DFT results

orthorhombic Sc11Ru4Sn9 (Cmmm, No. 65) was studied in r²SCAN, where its total spin magnetization with SOC equals 1.69 μB per formula unit. Within r²SCAN, monoclinic Pu2CuSi2 (C2/m, No. 12) is found to have a total spin magnetization with SOC of 10.70 μB per formula unit. Within r²SCAN+rVV10, monoclinic HfTi4Te8 (C2, No. 5) is found to have a total spin magnetization with SOC of 3.57 μB per formula unit. Cs2PaNp3O12 (P-1) was studied in r²SCAN+U, where its total spin magnetization with SOC equals 1.90 μB per formula unit. triclinic CaCuIrO5 (P1, No. 1) was studied in r²SCAN, where its total spin magnetization with SOC equals 0.84 μB per formula unit. Within r²SCAN, tetragonal Hf2TaFe5B2 (P4/mbm, No. 127) is found to have a total spin magnetization with SOC of 1.14 μB per formula unit. tetragonal Ni12Ga3Sn (P4/mmm, No. 123) was studied in r²SCAN, where its total spin magnetization with SOC equals 3.02 μB per formula unit. Within r²SCAN+U, TlV4O8 (Cm) is found to have a total spin magnetization with SOC of 5.00 μB per formula unit.